When CaY₃Se₄ in I4/mmm is calculated with r²SCAN, the resistivity × MFP, worst axis is 35.4 ×10⁻¹⁶ Ω m².

We ran r²SCAN on MnFePt2 in P4/mmm and found that its resistivity × MFP, worst axis is 17.6 ×10⁻¹⁶ Ω m² and its degree of spin polarization of the current is 0.0 %.

We ran r²SCAN on TiMnPt2 in P4/mmm and found that its resistivity × MFP, worst axis is 14.2 ×10⁻¹⁶ Ω m² and its degree of spin polarization of the current is -57 %.

When ScRh₂Ge in I4/mmm is calculated with r²SCAN, the resistivity × MFP, worst axis is 66.6 ×10⁻¹⁶ Ω m².

We ran r²SCAN on Mg₂NiAs₂ in P6₃/mmc and found that its resistivity × MFP, worst axis is 17.9 ×10⁻¹⁶ Ω m².

We ran r²SCAN on Hf₆FeSn₂ in P6̄2m and found that its resistivity × MFP, worst axis is 39.8 ×10⁻¹⁶ Ω m² and its degree of spin polarization of the current is 16 %.

We ran r²SCAN on La₃CuAl₃ in C2/m and found that its resistivity × MFP, worst axis is 30.9 ×10⁻¹⁶ Ω m².

We ran r²SCAN on Ca₃Pt₂Zn₃ in Pnma and found that its resistivity × MFP, worst axis is 43.1 ×10⁻¹⁶ Ω m².